DFT results

| formula | symmetry | functional | result |
|---|---|---|---|
| orthorhombic NaCaMnO4 | Cmcm, no. 63 | r2SCAN+U | valence-band separation E_v1 − E_v2 within the VBM spin channel 0.11 eV |
| NaMn2Mo2O10H3 | C2/m | r2SCAN+U | valence-band separation E_v1 − E_v2 within the VBM spin channel 0.24 eV |
| trigonal SrRuIrO6 | P312, no. 149 | DFT-r2SCAN | valence-band separation E_v1 − E_v2 within the VBM spin channel 0.09 eV |
| monoclinic Na2PuSn3Se6 | C2/m, no. 12 | r2SCAN+rVV10 | valence-band separation E_v1 − E_v2 within the VBM spin channel 0.02 eV |
| monoclinic Na4PtIn3O8 | C2/m, no. 12 | DFT-r2SCAN | valence-band separation E_v1 − E_v2 within the VBM spin channel 0.84 eV |
| cubic Ra2CrNbO6 | Fm-3m, no. 225 | r2SCAN+U | valence-band separation E_v1 − E_v2 within the VBM spin channel 0.22 eV |
| monoclinic TlAg2CoF8 | P2/m, no. 10 | r2SCAN+U | valence-band separation E_v1 − E_v2 within the VBM spin channel 0.00 eV |
| monoclinic Na2Cu2USe4 | C2/m, no. 12 | DFT-r2SCAN | valence-band separation E_v1 − E_v2 within the VBM spin channel 0.34 eV |
| orthorhombic LiNiN | Pmc2_1, no. 26 | DFT-r2SCAN | valence-band separation E_v1 − E_v2 within the VBM spin channel 0.47 eV |
| monoclinic Ba2AmWO6 | C2/m, no. 12 | r2SCAN+U | valence-band separation E_v1 − E_v2 within the VBM spin channel 0.04 eV |
| tetragonal Mn(VO)2(PO4)2·4H2O | I4/m, no. 87 | r2SCAN+U | valence-band separation E_v1 − E_v2 within the VBM spin channel 0.00 eV |
| monoclinic Sr2GaIrO6 | P2_1/c, no. 14 | DFT-r2SCAN | valence-band separation E_v1 − E_v2 within the VBM spin channel 0.00 eV |
| monoclinic BiCoO(PO4) | P2_1/c, no. 14 | r2SCAN+U | valence-band separation E_v1 − E_v2 within the VBM spin channel 0.00 eV |
| monoclinic TlSr2RuO6 | C2/m, no. 12 | DFT-r2SCAN | valence-band separation E_v1 − E_v2 within the VBM spin channel 0.16 eV |
| monoclinic Na3Rh2NpS6 | C2/m, no. 12 | DFT-r2SCAN | valence-band separation E_v1 − E_v2 within the VBM spin channel 0.35 eV |
| InMoOF2 | P4/mmm | r2SCAN+U | valence-band separation E_v1 − E_v2 within the VBM spin channel 0.00 eV |
| monoclinic RbNaCoO3 | C2/c, no. 15 | r2SCAN+U | valence-band separation E_v1 − E_v2 within the VBM spin channel 0.04 eV |
| tetragonal FePaGe2O8 | I-4m2, no. 119 | r2SCAN+U | valence-band separation E_v1 − E_v2 within the VBM spin channel 0.00 eV |
| FrLiCm2O4 | Cmcm | DFT-r2SCAN | valence-band separation E_v1 − E_v2 within the VBM spin channel 0.00 eV |
| monoclinic OsIBr3 | Cc, no. 9 | r2SCAN+rVV10 | valence-band separation E_v1 − E_v2 within the VBM spin channel 0.00 eV |
| monoclinic Cs2Y2PaS6 | C2/m, no. 12 | r2SCAN+rVV10 | valence-band separation E_v1 − E_v2 within the VBM spin channel 2.32 eV; energy separation between the spin-up and spin-down valence-band maxima 2.33 eV |
| trigonal BaPaUO6 | P-31c, no. 163 | DFT-r2SCAN | valence-band separation E_v1 − E_v2 within the VBM spin channel 0.00 eV; energy separation between the spin-up and spin-down valence-band maxima 2.12 eV |
| monoclinic CaTiOsO6 | C2, no. 5 | DFT-r2SCAN | valence-band separation E_v1 − E_v2 within the VBM spin channel 0.01 eV |
| Rb2CoCrSe4 | Fddd | r2SCAN+rVV10 | valence-band separation E_v1 − E_v2 within the VBM spin channel 0.26 eV |